Simulation summary

Compound; Space group; Method; Result
monoclinic Sr2CoScO5; P21; r²SCAN+U; distance to the next valence band of its spin 0.00 eV
rhombohedral PdRhF6; R-3; DFT-r2SCAN; distance to the next valence band of its spin 0.19 eV
triclinic TlCu2MoCl8; P-1; r²SCAN+U+rVV10; distance to the next valence band of its spin 0.19 eV
Ca2PuBr6; R-3; r²SCAN+rVV10; distance to the next valence band of its spin 0.00 eV
tetragonal YFe(AsO4)2; I-4m2; r²SCAN+U; distance to the next valence band of its spin 0.00 eV
rhombohedral BaNi2(PO4)2; R-3; r²SCAN+U; distance to the next valence band of its spin 0.00 eV
K2Cu2PaS4; C2/m; DFT-r2SCAN; distance to the next valence band of its spin 1.19 eV
rhombohedral Sc7BCl12; R3; DFT-r2SCAN; distance to the next valence band of its spin 0.06 eV
CmH2Br; R-3m; r²SCAN+rVV10; distance to the next valence band of its spin 0.98 eV
monoclinic SrCoF5; C2/c; r²SCAN+U; distance to the next valence band of its spin 0.16 eV
La3NpP2N8; P-3m1; DFT-r2SCAN; distance to the next valence band of its spin 0.84 eV
rhombohedral K3Bi3NpSe8; R-3m; r²SCAN+rVV10; distance to the next valence band of its spin 0.17 eV
Mn3NbO8; Cc; r²SCAN+U; distance to the next valence band of its spin 0.03 eV
rhombohedral CaCd2NpO6; R3; DFT-r2SCAN; "distance to the next valence band of its spin 0.53 eV; distance to the valence top of the other spin 0.50 eV"
orthorhombic YMnAlS4; Imma; DFT-r2SCAN; distance to the next valence band of its spin 0.00 eV
Mg3MnSe4; P2/c; DFT-r2SCAN; distance to the next valence band of its spin 0.19 eV
CsCdNpS3; Cmcm; r²SCAN+rVV10; distance to the next valence band of its spin 0.10 eV
triclinic CrNbF6; P-1; r²SCAN+U; distance to the next valence band of its spin 0.26 eV
Li2Mn3PuS6; C2/m; DFT-r2SCAN; distance to the next valence band of its spin 0.02 eV
RbHg2FeF8; P-1; r²SCAN+U; distance to the next valence band of its spin 0.34 eV
rhombohedral BaSrRu2O8; R-3; DFT-r2SCAN; distance to the next valence band of its spin 0.00 eV
trigonal Ba3Fe2MoO9; P-3m1; r²SCAN+U; distance to the next valence band of its spin 0.00 eV
monoclinic (NH4)2Co(SO4)2·6H2O; P21/c; r²SCAN+U+rVV10; "distance to the next valence band of its spin 0.00 eV; distance to the valence top of the other spin 0.39 eV"
monoclinic RbAgRuBr6; C2; r²SCAN+rVV10; distance to the next valence band of its spin 0.11 eV
MnTiWO6; P-31c; r²SCAN+U; distance to the next valence band of its spin 0.04 eV
trigonal PbInCrCl6; P312; r²SCAN+U+rVV10; distance to the next valence band of its spin 0.08 eV
tetragonal Tl3MnBr5; I4/mcm; r²SCAN+U+rVV10; distance to the next valence band of its spin 0.00 eV
orthorhombic AuGa4S7; Pmn21; r²SCAN+rVV10; distance to the next valence band of its spin 0.00 eV
rhombohedral CrPu(BO3)2; R-3; r²SCAN+U; distance to the next valence band of its spin 0.27 eV
hexagonal La3MnGaS7; P63; DFT-r2SCAN; distance to the next valence band of its spin 0.00 eV
triclinic C18H34N4NiO14; P-1; r²SCAN+rVV10; "distance to the next valence band of its spin 0.04 eV; distance to the valence top of the other spin 0.06 eV"
tetragonal Cs3MnCl5; I4/mcm; r²SCAN+U+rVV10; distance to the next valence band of its spin 0.00 eV